DFT results

trigonal Pd2CuAl3 (P-3m1); MACE-MPA-0 (machine-learned potential); unit cell volume: 83.61 Å³; number of atoms in the cell: 6
tetragonal Mn4CuAl5 (P4/mmm); DFT (r2SCAN); unit cell volume: 136.7 Å³; number of formula units Z: 1
hexagonal Nd5Bi3 (P6_3/mcm); r2SCAN+rVV10; unit cell volume: 505.4 Å³; number of formula units Z: 2; volume per atom: 31.59 Å³
Na2SiSe3 (P21/c); hybrid DFT (HSE06); unit cell volume: 640.6 Å³; number of formula units Z: 4
AgAlS2 (P3m1); DFT (PBEsol); unit cell volume (4 atoms): 71.50 Å³; volume per atom: 17.88 Å³
face-centered cubic Pt; LAK; cell volume (4 atoms): 64.68 Å³
monoclinic ZrSSe (Cm); DFT (PBEsol); cell volume V (24 atoms): 573.5 Å³
trigonal MgAl2ZrN4 (P-3m1); DFT (r2SCAN); volume of the unit cell: 89.44 Å³; number of atoms in the cell: 8
monoclinic Al4Se3STe2 (C2); PET-MAD-S 1.6 (machine-learned potential) (remark: doubtful: this method may have relaxed the cell to another structure than the given one); cell volume V (20 atoms): 470.4 Å³; volume per atom: 23.52 Å³
tetragonal BaGa3Si (I4mm); MS0; unit cell volume: 217.6 Å³; number of formula units Z: 2
monoclinic Bi2MnFeO6 (Pm); r2SCAN+U+rVV10; volume of the unit cell: 130.7 Å³; number of formula units Z: 1
CsPr5Ru9Ir3Si10Sb2 (Pmm2); DFT (r2SCAN); conventional cell volume: 576.9 Å³; number of formula units Z: 1
hexagonal SbVTe4 (P-6m2); PBE+D3(BJ); conventional cell volume (6 atoms): 159.3 Å³
rhombohedral Li2PrBr3 (R3m); r2SCAN+rVV10; unit cell volume (hexagonal axes): 409.0 Å³; number of formula units Z: 3; volume per atom: 22.72 Å³
orthorhombic MoAsO4 (Pna2_1); r2SCAN+U; cell volume V (24 atoms): 314.4 Å³
Mg2AgGaSe4 (I-42m); DFT (LDA); cell volume: 397.0 Å³; number of atoms in the cell: 16
GaBP2 (P3m1); DFT (LDA); unit cell volume (Z = 1): 61.19 Å³; volume per atom: 15.30 Å³
orthorhombic Ti2N (Pmmn); hybrid DFT (HSE06); unit cell volume: 73.79 Å³; number of atoms in the cell: 6
hexagonal TaN (P6_3/mmc); PET-OMAD-S (machine-learned potential); volume of the conventional unit cell: 41.73 Å³; number of atoms in the cell: 4; volume per atom: 10.43 Å³
Sc4InAl3N8 (C2/m); DFT (PBE); unit-cell volume: 338.8 Å³; number of formula units Z: 2; volume per atom: 10.59 Å³
cubic CaAg4Bi (F-43m); DFT (PBEsol); unit cell volume (24 atoms): 497.3 Å³
tetragonal Ba2ThZr4N8 (I4/mmm); DFT (r2SCAN); unit cell volume (Z = 2): 480.6 Å³
orthorhombic TaMoRhPt (Pmmm); DFT (r2SCAN); unit cell volume (Z = 1): 61.20 Å³
tetragonal CaAgF4 (I4_1/a); SevenNet-0+D3(BJ) (machine-learned potential); cell volume V: 339.8 Å³; number of atoms in the cell: 24
marcasite-type OsP2 (Pnnm); DFT (r2SCAN); cell volume (Z = 2): 88.67 Å³
triclinic NaHg2O2 (P-1); DFT (r2SCAN); cell volume (10 atoms): 184.2 Å³
MnCoPd2Fe8 (I4mm); DFT (r2SCAN); cell volume (24 atoms): 301.4 Å³
TiOI (Pmmn); DFT (r2SCAN); unit cell volume (Z = 2): 133.5 Å³
V5Ga2C3 (R-3m); DFT (r2SCAN); cell volume V (hexagonal axes): 336.3 Å³; number of formula units Z: 3
Sc2AgAl (Cmcm); r2SCAN+D3(BJ)-ATM; cell volume: 312.1 Å³; number of formula units Z: 4
trigonal BaCu2SnS4 (P3_121); DFT (r2SCAN); cell volume V: 555.8 Å³; number of atoms in the cell: 24
ilmenite-type NaNbO3 (R-3); DFT (PBEsol); unit cell volume (hexagonal axes): 384.7 Å³; number of atoms in the cell: 30